Computed values

When Rb6MnInO6 in P21 is calculated with harmonic phonons (r2SCAN+U, with PBEsol+U's Born charges), the high-to-low edge ratio of the lowest vibrational band gap in r2SCAN with a Hubbard U correction (1 if no gap exists) is 1.05, the r2SCAN+U ZPE is 37.8 meV atom⁻¹, the S_vib (298 K, r2SCAN+U) is 489 J/(mol K) and the CV at 298 K (harmonic, r²SCAN+U) is 312 J/(mol K).
When BaZnV2O7 in P21/c is calculated with r²SCAN, the S_vib(50 K) is 29 J/(mol K), the S_vib(100 K) is 80 J/(mol K), the S_vib(200 K) is 176 J/(mol K), the S_vib(298 K) is 252 J/(mol K), the S_vib(600 K) is 412 J/(mol K) and the S_vib(1000 K) is 544 J/(mol K).